Computed values

We ran PET-MAD-S 1.6+D3(BJ) (machine-learned potential) on Zn3STe2 in I-4m2 and found that its volume of the unit cell (12 atoms) is 298.5 Å³.

When TiSi2O6 in C222 is calculated with GGA-PBE, the unit cell volume (18 atoms) is 287.9 Å³ and the volume per atom is 16.00 Å³.

When Tl3SbS4 in I-43m is calculated with GGA-PBE, the unit cell volume is 490.6 Å³ and the number of atoms in the cell is 16.

We ran GGA-PBE on CaMgPt3O8 in R3m and found that its cell volume (hexagonal axes) is 499.4 Å³ and its number of atoms in the cell is 39.

We ran EAM (force field) on Ni and found that its unit-cell volume (4 atoms) is 43.61 Å³.

We ran MACE-MPA-0 (machine-learned potential) on Ti2PdNiSi4 in Pm (remark: doubtful: it relaxed to a cell whose proportions differ from the given one's by over 8%) and found that its cell volume is 117.3 Å³ and its number of atoms in the cell is 8.

When Y4Ni3Ru in P4/mmm is calculated with r²SCAN, the unit cell volume is 153.9 Å³ and the number of atoms in the cell is 8.

When YZrGe in I4/mmm is calculated with r²SCAN, the unit-cell volume (Z = 4) is 275.6 Å³ and the volume per atom is 22.97 Å³.

When rock-salt RbH in Fm-3m is calculated with vdW-DF-cx, the unit cell volume is 216.0 Å³ and the number of formula units Z is 4.

When TiZrSeTe3 in P1 is calculated with rVV10, the unit-cell volume (6 atoms) is 170.6 Å³.

We ran GGA-PBE on LiCa4GaAs4 in Cm and found that its cell volume V (Z = 2) is 490.9 Å³.

When Cs2HfCl6 in Fm-3m is calculated with r²SCAN+rVV10, the unit-cell volume is 1090 Å³ and the number of atoms in the cell is 36.